1. Ca3Pt3NiPd2Ge6 (F222, No. 22): MACE-MPA-0 (machine-learned potential) unit cell volume 1125 Å³, number of atoms in the cell 60, volume per atom 18.75 Å³
2. MoSi2-type Ti2Pd (I4/mmm): vdW-DF-cx volume of the unit cell 94.10 Å³, number of formula units Z 2, volume per atom 15.68 Å³
3. CaIrCuSi2 (I-4m2, No. 119): DFT-LDA cell volume (10 atoms) 158.4 Å³
4. Al5P2As2Bi (R3m, No. 160): HSEsol unit cell volume (hexagonal axes) 692.3 Å³, number of formula units Z 3, volume per atom 23.08 Å³
5. ScTi2V (P4/mmm): r2SCAN meta-GGA cell volume V 74.56 Å³, number of formula units Z 1
6. anti-CdI2-type Ti2O (P-3m1): GGA-PBE unit-cell volume 36.97 Å³, number of formula units Z 1
7. Hf3ZrTi2N6 (Pm, No. 6): GGA-PBEsol unit-cell volume 129.6 Å³, number of atoms in the cell 12
8. Sc2O2Se (P-3m1, No. 164): r2SCAN meta-GGA unit cell volume (Z = 1) 72.09 Å³, volume per atom 14.42 Å³
9. Sr2RhCu3 (Fmmm): r2SCAN meta-GGA unit cell volume (48 atoms) 1050 Å³, volume per atom 21.88 Å³
10. Sr4MnBi3O (P4/nmm, No. 129): r2SCAN meta-GGA volume of the conventional unit cell (18 atoms) 557.6 Å³, volume per atom 30.98 Å³
11. InGaAl4Sb4P2 (Cm, No. 8): r2SCAN meta-GGA cell volume V (24 atoms) 649.2 Å³, volume per atom 27.05 Å³
12. K2NaI3 (Immm, No. 71): PET-OMat-S (machine-learned potential) conventional cell volume (12 atoms) 510.3 Å³
13. Co3InGe2 (P6/mmm, No. 191): r2SCAN meta-GGA cell volume (Z = 1) 86.10 Å³
14. Ba3NF3 (P21/m): PET-MAD-S 1.6 (machine-learned potential) volume of the unit cell (14 atoms) 321.6 Å³, volume per atom 22.97 Å³
15. Ti4W (R-3m): GGA-PBEsol unit-cell volume (hexagonal axes) 243.3 Å³, number of atoms in the cell 15
16. manganese dichloride (P4_2/mnm, No. 136): r²SCAN+U unit cell volume 138.3 Å³, number of formula units Z 2